DFT results

- InSb2Te [No. 2], -1.5% (010) biaxial strain, out-of-plane dimension fixed: DFT-PBEsol frequency of the lowest Γ-point optical mode (negative values denote imaginary frequencies) 35.09 cm^-1